Calculated properties

LDA against the same mixture relaxed again predicts that La5Ge3 in P6_3/mcm (compare: mixture) has a LDA energy relative to the mixture of competing phases of 41 meV/atom.